With r²SCAN, we obtain for TiNbVAl [F-43m] a conventional cell volume (Z = 4) of 260.0 Å³.

With r²SCAN+U, we obtain for Sr2Ni3O6 [R-3c] a cell volume (hexagonal axes) of 811.1 Å³ and a number of atoms in the cell of 66.

With EAM (force field), we obtain for TiMo [Pmmn] a volume of the conventional unit cell of 132.1 Å³ and a number of formula units Z of 4.

Calculations on PtNiSi [P63/mmc] with SevenNet-l3i5 (machine-learned potential) yield a volume of the unit cell (Z = 2) of 76.85 Å³ and a volume per atom of 12.81 Å³.

With r²SCAN, we obtain for DyNi2B2C [I4/mmm] a unit cell volume of 128.4 Å³, a number of atoms in the cell of 12 and a volume per atom of 10.70 Å³.

With optB88-vdW, we obtain for rock-salt HfN [Fm-3m] a volume of the unit cell of 92.17 Å³ and a number of formula units Z of 4.

With r²SCAN+U, we obtain for La4FeAl3O12 [R-3c] a volume of the conventional unit cell (hexagonal axes) of 1350 Å³, a number of atoms in the cell of 120 and a volume per atom of 11.25 Å³.

Calculations on Pt3PdS8 [R-3m] with HSE06+D3 yield a unit cell volume (hexagonal axes) of 708.4 Å³, a number of atoms in the cell of 36 and a volume per atom of 19.68 Å³.

With r²SCAN, we obtain for ThIrSn [P-62m] a unit cell volume (Z = 3) of 204.6 Å³.

With r²SCAN, we obtain for K2NiH2 [Fdd2] a cell volume V of 889.2 Å³, a number of formula units Z of 8 and a volume per atom of 22.23 Å³.

With PET-OMat-S (machine-learned potential), we obtain for NiCuAl6 [P-6m2] a unit-cell volume of 121.6 Å³ and a number of formula units Z of 1.

Calculations on CsGaTiO4 [Pna21] with HSE06 yield a cell volume V of 536.8 Å³ and a number of formula units Z of 4.

With r²SCAN+rVV10, we obtain for Hg3W8Se16 [P-3m1] a cell volume of 605.9 Å³ and a number of atoms in the cell of 27.

Calculations on YB6 [Pm-3m] with LAK yield a cell volume V of 68.95 Å³ and a number of formula units Z of 1.

Calculations on Bi3NbO7 [P-1] with r²SCANh yield a unit cell volume (22 atoms) of 326.0 Å³ and a volume per atom of 14.82 Å³.

Calculations on Ni12Ga3Sn [Im-3m] with r²SCAN yield a volume of the unit cell (32 atoms) of 367.0 Å³.

With r²SCAN, we obtain for chalcopyrite CuInSe2 [I-42d] a unit cell volume of 393.1 Å³ and a number of atoms in the cell of 16.

With GAM, we obtain for Ta2Cr [P4/nmm] a cell volume of 96.76 Å³ and a number of atoms in the cell of 6.

With PBEsol, we obtain for Co2ZnSi [P4/mmm] a volume of the conventional unit cell (Z = 1) of 43.16 Å³.

Calculations on stibnite Sb2S3 with r²SCAN+rVV10 yield a volume of the unit cell (20 atoms) of 494.6 Å³.

Calculations on ThAgSbO [P4/nmm] with r²SCAN yield a cell volume (Z = 2) of 164.4 Å³.

Calculations on Rh2Co3Ni [C2/m] with PBEsol yield a volume of the unit cell of 139.7 Å³ and a number of atoms in the cell of 12.

With PBEsol, we obtain for Ti2WN3 [Immm] a cell volume V (12 atoms) of 114.1 Å³ and a volume per atom of 9.511 Å³.

With PET-MAD-S 1.6 (machine-learned potential), we obtain for CaTl2Po4 [I4/mmm] a unit cell volume (Z = 2) of 515.3 Å³.

Calculations on NiMoAl10 [P312] with EAM (force field) yield a cell volume V (Z = 1) of 196.9 Å³ and a volume per atom of 16.41 Å³.

With PBEsol, we obtain for Ni3Cu3Sn2 [Pmm2] a volume of the conventional unit cell of 104.1 Å³, a number of atoms in the cell of 8 and a volume per atom of 13.01 Å³.

With HSE06, we obtain for Mg3Al3N5 [R-3m] a unit-cell volume (hexagonal axes) of 1480 Å³ and a number of formula units Z of 12.

With HSE06, we obtain for NaZr2BiTe2 [R-3m] a unit-cell volume (hexagonal axes, 18 atoms) of 500.1 Å³.

Calculations on LaGa4Al [Cmcm] with PBEsol yield a volume of the conventional unit cell of 473.5 Å³ and a number of formula units Z of 4.

With r²SCAN+rVV10, we obtain for AgSnBi [R-3m] a unit cell volume (hexagonal axes, 18 atoms) of 513.9 Å³.

Calculations on SrVO3 [I4/mcm] with r²SCAN+U yield a conventional cell volume of 229.8 Å³ and a number of formula units Z of 4.

With r²SCAN+rVV10, we obtain for Na2LiBa4AgTe4F4 [P222] a cell volume of 411.7 Å³ and a number of formula units Z of 1.